Computed values

## Cu1 La1 Sn1 (space group #194)
r2SCAN+rVV10 results
density: 7.17 g/cm³
cohesive energy: 4.62 eV/atom
total density of states (TDOS) at E_F: 0.169 per eV per atom

## melt-quenched amorphous As26Se24Te50
r2SCAN+rVV10 results
remark: a learned potential made the glass
density: 5.19 g/cm³

## Sb2Po2S (space group R-3m)
r2SCAN+D4 results
density: 7.35 g/cm³
energy above the lowest-energy combination of other phases: 8 meV atom⁻¹
total density of states (TDOS) at E_F: 0.00 per eV per atom

## Co4 Fe3 Ga1 (space group #229)
r²SCAN results
density: 8.59 g/cm³
energy above the lowest-energy combination of other phases: 20 meV atom⁻¹
cohesive energy: 4.68 eV/atom
total density of states (TDOS) at E_F: 0.18 per eV per atom